DFT results

Electrons in alpha-PbO2-type SnO2 (Pbcn) was studied in r2SCAN + spin-orbit coupling, where its Seebeck coefficient at 600 K and a carrier concentration of 1e+18 cm⁻³ equals -384 uV/K, its Seebeck coefficient at 600 K and a carrier concentration of 1e+19 cm⁻³ equals -196 uV/K and its Seebeck coefficient at 600 K and a carrier concentration of 1e+20 cm⁻³ equals -62 uV/K. Mobile electrons in Zn(NO3)2·2H2O (P21/c) was studied in HSE06 + spin-orbit coupling (remark: The electrons are so heavy that they may hop rather than move in bands, which the calculation assumes), where its Seebeck coefficient at 600 K and a carrier concentration of 1e+18 cm⁻³ equals -802 uV/K, its Seebeck coefficient at 600 K and a carrier concentration of 1e+19 cm⁻³ equals -603 uV/K, its Seebeck coefficient at 600 K and a carrier concentration of 1e+20 cm⁻³ equals -405 uV/K and its Seebeck coefficient at 600 K and a carrier concentration of 1e+21 cm⁻³ equals -204 uV/K. Within r2SCAN + spin-orbit coupling, p-type carriers in Ba3SeS2 (P-3m1) is found to have a Seebeck coefficient at 600 K and a carrier concentration of 1e+18 cm⁻³ of 701 uV/K, a Seebeck coefficient at 600 K and a carrier concentration of 1e+19 cm⁻³ of 503 uV/K, a Seebeck coefficient at 600 K and a carrier concentration of 1e+20 cm⁻³ of 312 uV/K and a Seebeck coefficient at 600 K and a carrier concentration of 1e+21 cm⁻³ of 150 uV/K. Holes in AgMgGaTe3 (Cm) was studied in r2SCAN + spin-orbit coupling (remark: The undoped crystal's own electrons and holes change the coefficient by 10 μV/K or more up to 10¹⁸ per cm³ at 600 K and up to 10¹⁹ at 900 K, and the second set's often at heavier doping and lower temperature too. Those values, of which some even have their sign reversed, hang on the gap, and on giving electrons and holes the same relaxation time. r2SCAN usually makes a gap too narrow. HSE06 gives these bands a gap of 0.97 eV), where its Seebeck coefficient at 600 K and a carrier concentration of 1e+18 cm⁻³ equals 525 uV/K, its Seebeck coefficient at 600 K and a carrier concentration of 1e+19 cm⁻³ equals 400 uV/K, its Seebeck coefficient at 600 K and a carrier concentration of 1e+20 cm⁻³ equals 208 uV/K and its Seebeck coefficient at 600 K and a carrier concentration of 1e+21 cm⁻³ equals 50 uV/K. P-type carriers in CuAuS4 (P2/c) was studied in r2SCAN + spin-orbit coupling (remark: The undoped crystal's own electrons and holes change the coefficient by 10 μV/K or more up to 10¹⁸ per cm³ at 300 K, up to 10¹⁹ at 600 K and up to 10²⁰ at 900 K, and the second set's often at heavier doping and lower temperature too. Those values, of which some even have their sign reversed, hang on the gap, and on giving electrons and holes the same relaxation time. r2SCAN usually makes a gap too narrow. HSE06 gives these bands a gap of 0.71 eV), where its Seebeck coefficient at 600 K and a carrier concentration of 1e+18 cm⁻³ equals -37 uV/K, its Seebeck coefficient at 600 K and a carrier concentration of 1e+19 cm⁻³ equals 97 uV/K, its Seebeck coefficient at 600 K and a carrier concentration of 1e+20 cm⁻³ equals 207 uV/K and its Seebeck coefficient at 600 K and a carrier concentration of 1e+21 cm⁻³ equals 89 uV/K. Mobile electrons in ordered CdSnSb1.5P0.5 (C2) was studied in r2SCAN + spin-orbit coupling (remark: The undoped crystal's own electrons and holes change the coefficient by 10 μV/K or more up to 10¹⁸ per cm³ at 600 K and up to 10¹⁹ at 900 K, and the second set's often at heavier doping and lower temperature too. Those values hang on the gap, and on giving electrons and holes the same relaxation time. r2SCAN usually makes a gap too narrow. HSE06 gives these bands a gap of 0.26 eV), where its Seebeck coefficient at 600 K and a carrier concentration of 1e+18 cm⁻³ equals -91 uV/K, its Seebeck coefficient at 600 K and a carrier concentration of 1e+19 cm⁻³ equals -104 uV/K and its Seebeck coefficient at 600 K and a carrier concentration of 1e+20 cm⁻³ equals -110 uV/K. Electrons in scheelite SrWO4 (I41/a) was studied in HSE06 + spin-orbit coupling, where its Seebeck coefficient at 600 K and a carrier concentration of 1e+18 cm⁻³ equals -770 uV/K, its Seebeck coefficient at 600 K and a carrier concentration of 1e+19 cm⁻³ equals -572 uV/K, its Seebeck coefficient at 600 K and a carrier concentration of 1e+20 cm⁻³ equals -376 uV/K and its Seebeck coefficient at 600 K and a carrier concentration of 1e+21 cm⁻³ equals -191 uV/K. Mobile electrons in SrAgAlF6 (P-31c) was studied in HSE06 + spin-orbit coupling, where its Seebeck coefficient at 600 K and a carrier concentration of 1e+18 cm⁻³ equals -514 uV/K, its Seebeck coefficient at 600 K and a carrier concentration of 1e+19 cm⁻³ equals -317 uV/K and its Seebeck coefficient at 600 K and a carrier concentration of 1e+20 cm⁻³ equals -141 uV/K. Within r2SCAN + spin-orbit coupling, p-type carriers in TaP (I41md) (remark: The undoped crystal's own electrons and holes change the coefficient by 10 μV/K or more up to 10²⁰ per cm³ at 300 K, up to 10²⁰ at 600 K and up to 10²¹ at 900 K, and the second set's often at heavier doping and lower temperature too. Those values, of which some even have their sign reversed, hang on the overlap, and on giving electrons and holes the same relaxation time. r2SCAN can close a real gap. HSE06 gives these bands no gap) is found to have a Seebeck coefficient at 600 K and a carrier concentration of 1e+18 cm⁻³ of -19 uV/K, a Seebeck coefficient at 600 K and a carrier concentration of 1e+19 cm⁻³ of -15 uV/K, a Seebeck coefficient at 600 K and a carrier concentration of 1e+20 cm⁻³ of 27 uV/K and a Seebeck coefficient at 600 K and a carrier concentration of 1e+21 cm⁻³ of 56 uV/K. Mobile electrons in CsCuF4 (I4/mcm) was studied in r2SCAN + spin-orbit coupling (remark: The electrons are so heavy that they may hop rather than move in bands, which the calculation assumes), where its Seebeck coefficient at 600 K and a carrier concentration of 1e+18 cm⁻³ equals -819 uV/K, its Seebeck coefficient at 600 K and a carrier concentration of 1e+19 cm⁻³ equals -620 uV/K, its Seebeck coefficient at 600 K and a carrier concentration of 1e+20 cm⁻³ equals -422 uV/K and its Seebeck coefficient at 600 K and a carrier concentration of 1e+21 cm⁻³ equals -220 uV/K. P-type carriers in cristobalite-like BPO4 was studied in HSE06 + spin-orbit coupling, where its Seebeck coefficient at 600 K and a carrier concentration of 1e+18 cm⁻³ equals 888 uV/K, its Seebeck coefficient at 600 K and a carrier concentration of 1e+19 cm⁻³ equals 690 uV/K, its Seebeck coefficient at 600 K and a carrier concentration of 1e+20 cm⁻³ equals 492 uV/K and its Seebeck coefficient at 600 K and a carrier concentration of 1e+21 cm⁻³ equals 294 uV/K. P-type carriers in Bi2Se2S (R3m) was studied in r2SCAN + spin-orbit coupling (remark: The undoped crystal's own electrons and holes change the coefficient by 10 μV/K or more up to 10¹⁸ per cm³ at 300 K, up to 10¹⁹ at 600 K and up to 10²⁰ at 900 K, and the second set's often at heavier doping and lower temperature too. Those values, of which some even have their sign reversed, hang on the gap, and on giving electrons and holes the same relaxation time. r2SCAN usually makes a gap too narrow. HSE06 gives these bands a gap of 0.38 eV), where its Seebeck coefficient at 600 K and a carrier concentration of 1e+19 cm⁻³ equals 321 uV/K, its Seebeck coefficient at 600 K and a carrier concentration of 1e+20 cm⁻³ equals 269 uV/K and its Seebeck coefficient at 600 K and a carrier concentration of 1e+21 cm⁻³ equals 119 uV/K. Within r2SCAN + spin-orbit coupling, holes in RbBiF6 (R-3) (remark: The holes are so heavy that they may hop rather than move in bands, which the calculation assumes) is found to have a Seebeck coefficient at 600 K and a carrier concentration of 1e+18 cm⁻³ of 931 uV/K, a Seebeck coefficient at 600 K and a carrier concentration of 1e+19 cm⁻³ of 732 uV/K, a Seebeck coefficient at 600 K and a carrier concentration of 1e+20 cm⁻³ of 534 uV/K and a Seebeck coefficient at 600 K and a carrier concentration of 1e+21 cm⁻³ of 336 uV/K. Within r2SCAN + spin-orbit coupling, mobile electrons in YSbF8 (P21/m) is found to have a Seebeck coefficient at 600 K and a carrier concentration of 1e+18 cm⁻³ of -576 uV/K, a Seebeck coefficient at 600 K and a carrier concentration of 1e+19 cm⁻³ of -378 uV/K, a Seebeck coefficient at 600 K and a carrier concentration of 1e+20 cm⁻³ of -191 uV/K and a Seebeck coefficient at 600 K and a carrier concentration of 1e+21 cm⁻³ of -58 uV/K. Within r2SCAN + spin-orbit coupling, mobile electrons in Bi2Sn3Te2S4 (R-3m) (remark: The undoped crystal's own electrons and holes change the coefficient by 10 μV/K or more up to 10¹⁹ per cm³ at 300 K, up to 10¹⁹ at 600 K and up to 10²⁰ at 900 K, and the second set's often at heavier doping and lower temperature too. Those values, of which some even have their sign reversed, hang on the gap, and on giving electrons and holes the same relaxation time. r2SCAN usually makes a gap too narrow. HSE06 gives these bands a gap of 0.12 eV) is found to have a Seebeck coefficient at 600 K and a carrier concentration of 1e+18 cm⁻³ of 42 uV/K and a Seebeck coefficient at 600 K and a carrier concentration of 1e+20 cm⁻³ of -95 uV/K. Within r2SCAN + spin-orbit coupling, p-type carriers in Ruddlesden-Popper Ba3Zr2S7 (I4/mmm) (remark: The undoped crystal's own electrons and holes change the coefficient by 10 μV/K or more up to 10¹⁸ per cm³ at 600 K and up to 10¹⁹ at 900 K, and the second set's often at heavier doping and lower temperature too. Those values, of which some even have their sign reversed, hang on the gap, and on giving electrons and holes the same relaxation time. r2SCAN usually makes a gap too narrow. HSE06 gives these bands a gap of 1.24 eV) is found to have a Seebeck coefficient at 600 K and a carrier concentration of 1e+18 cm⁻³ of 676 uV/K, a Seebeck coefficient at 600 K and a carrier concentration of 1e+19 cm⁻³ of 505 uV/K, a Seebeck coefficient at 600 K and a carrier concentration of 1e+20 cm⁻³ of 313 uV/K and a Seebeck coefficient at 600 K and a carrier concentration of 1e+21 cm⁻³ of 157 uV/K. Within HSE06 + spin-orbit coupling, mobile electrons in ordered Ga0.75Al0.25N (Pm) is found to have a Seebeck coefficient at 600 K and a carrier concentration of 1e+18 cm⁻³ of -398 uV/K, a Seebeck coefficient at 600 K and a carrier concentration of 1e+19 cm⁻³ of -208 uV/K and a Seebeck coefficient at 600 K and a carrier concentration of 1e+20 cm⁻³ of -68 uV/K. P-type carriers in BaYAuSe3 (Cmcm) was studied in r2SCAN + spin-orbit coupling, where its Seebeck coefficient at 600 K and a carrier concentration of 1e+18 cm⁻³ equals 549 uV/K, its Seebeck coefficient at 600 K and a carrier concentration of 1e+19 cm⁻³ equals 354 uV/K, its Seebeck coefficient at 600 K and a carrier concentration of 1e+20 cm⁻³ equals 184 uV/K and its Seebeck coefficient at 600 K and a carrier concentration of 1e+21 cm⁻³ equals 76 uV/K.